{"compound": "orthorhombic MnGaSe₃", "space_group": "Pnma", "method": "DFT-r2SCAN", "E above hull [meV/atom]": 32, "cohesive energy E_c [eV/atom]": 3.45, "total density of states (TDOS) at E_F [per eV per atom]": 0.25, "bare linear specific-heat coefficient γ_b [mJ/(mol K²)]": 3.00, "density ρ [g cm⁻³]": 4.89}
{"compound": "tetragonal Cu₂AlBSe₄", "space_group": "I4̄", "method": "DFT-PBEsol", "lowest optical phonon frequency at Γ (imaginary shown as negative) [cm-1]": 66.41, "mean electronic dielectric constant ε_∞": 9.067, "α_V/3 (300 K) [ppm/°C]": 7.710, "thermodynamic Grüneisen parameter γ_th at 300 K": 1.012, "C_p at 300 K [J/(mol K)]": 177.92, "standard entropy at 298.15 K [J/(mol K)]": 240.80}